Simulation summary

[SOGGA] Ba2CoAl (R3m): unit-cell volume (hexagonal axes, Z = 3) = 399.2 Å³
[r2SCAN+U] P2-NaCoO2 (P63/mmc): unit-cell volume (Z = 2) = 74.80 Å³, volume per atom = 9.350 Å³
[DFT-LDA] InBSb2 (R3m): unit-cell volume (hexagonal axes) = 300.7 Å³, number of formula units Z = 3, volume per atom = 25.06 Å³
[SevenNet-l3i5+D3(BJ) (machine-learned potential)] zinc-blende GaAs (F-43m): unit-cell volume (Z = 4) = 183.5 Å³
[MACE-MPA-0+D3(BJ) (machine-learned potential)] Mg2SiGeO6 (Cm): unit-cell volume (20 atoms) = 194.1 Å³
[r2SCAN meta-GGA] GdIn3O6 (P2/c): unit-cell volume = 1102 Å³, number of formula units Z = 8, volume per atom = 13.77 Å³
[PET-OMAD-S (machine-learned potential)] TiTaGe2 (Pmm2): unit-cell volume (4 atoms) = 63.87 Å³, volume per atom = 15.97 Å³
[r2SCAN meta-GGA] AlRhO3 (R3m): unit-cell volume (hexagonal axes) = 147.4 Å³, number of atoms in the cell = 15, volume per atom = 9.830 Å³
[DFT (PBEsol)] NiPtAg2Ru4 (P4/mmm): unit-cell volume (Z = 2) = 226.7 Å³
[PET-OMat-S (machine-learned potential)] AgY4Ga3 (P4/mmm): unit-cell volume (Z = 1) = 186.5 Å³
[rev-vdW-DF2] Zn4SSe3 (Pmm2): unit-cell volume (8 atoms) = 166.0 Å³
[r2SCAN+rVV10] Ba2AlS4 (P-1): unit-cell volume (Z = 4) = 754.3 Å³, volume per atom = 26.94 Å³
[r2SCANh] AgSbTe (Pnma): unit-cell volume (12 atoms) = 399.1 Å³
[DFT (PBEsol)] Pb6Se5Te (P-3m1): unit-cell volume (Z = 1) = 350.5 Å³, volume per atom = 29.21 Å³
[r2SCAN meta-GGA] Co3GaGe2 (P6/mmm): unit-cell volume = 82.38 Å³, number of formula units Z = 1
[DFT (PBEsol)] Li2MgGa2 (R-3m): unit-cell volume (hexagonal axes) = 238.8 Å³, number of atoms in the cell = 15